r2SCAN predicts that La₃Rh₂In₃Ge (lanthanum rhodium indium germanide) [No. 189] has a ρλ product along the least favorable axis of 30.6 ×10⁻¹⁶ Ω m².

r2SCAN predicts that Ni2MnAl [P4/mmm] has a ρλ product along the least favorable axis of 14.6 ×10⁻¹⁶ Ω m² and a transport spin polarization of 37 %.